Compound, Symmetry, System, Functional, Result
K3SmHo2Te6, C2/m, -, r²SCAN+rVV10 shifted to the HSE06 gap, refractive index along c* at a wavelength of 589 nm 2.58; index of refraction for b-polarized light (589 nm) 2.89; refractive index n along [100] at λ = 589 nm 2.89
M-type lutetium tantalate, C2/c, under biaxial strain of -2.4% in the (001) plane, r²SCAN, "strain energy per atom 12.21 meV per atom; average in-plane normal stress (+ tensile, − compressive) -7.151 GPa"
MgHfNi4, F-43m, -2.4% biaxial strain in the (001) plane, OFR2, volume per atom 12.5 Å³ per atom
BaCuPS4, I-4, -, PBEsol, volume per atom 25.4 Å³ per atom
VGaF6, R-3, -, PBEsol, softest optical mode frequency at q = 0 (negative if unstable) 118.3 1/cm
TiZn2Sn, P4/mmm, -, r²SCAN, electron occupation of the 3d subshell per titanium atom 3.4; EF-referenced center of mass of the occupied Ti 3d partial DOS -1.82 eV; electron occupation of the 3d subshell per zinc atom 10; EF-referenced center of mass of the occupied Zn 3d partial DOS -7.91 eV; electron occupation of the 5s subshell per tin atom 1.5; EF-referenced center of mass of the occupied Sn 5s partial DOS -8.58 eV
YMg30VO32, P4/mmm, -, r²SCAN+U, volume per atom 9.7 Å³ per atom
CuZnHgBO4, I-4, -, PBEsol, volume per atom 10.7 Å³ per atom
Fe5CoSi2, P-4m2, -, AM05, volume per atom 10.5 Å³ per atom
CrTeSe4, P2/m, -, r²SCAN+rVV10, E_form -0.34 eV/atom
CoAlCl6, C2, "2D form, 2 ML", r²SCAN+rVV10, energy of cleavage 0.23 J/m²
Al5Ge, Cmmm, -, r²SCAN, ρ × λ (worst axis) 6.87 ×10⁻¹⁶ Ω m²
CsRbSe, F-43m, -, LDA, E_form -1.12 eV/atom
sodium triselenide (Na2Se3), Pnma, "F substitutional on Se (F_{Se}), on the 4c site with fractional coordinates (0.25, 0.25, 0.84)", r²SCAN with HSE06 band edges, donor level (+/0) above Ev 0.32 eV; donor level (+/0) below Ec 1.07 eV; acceptor level (0/−) above Ev 0.33 eV; acceptor level (0/−) below Ec 1.07 eV
VNiSi, C2/m, -, LDA, D(E) averaged from about 0.2 eV below to about 0.2 eV above EF 0.753 states/eV per atom
C7H11Cl4N2Sb, C2/c, -, r²SCAN+rVV10, electron band mass 6.90 m_0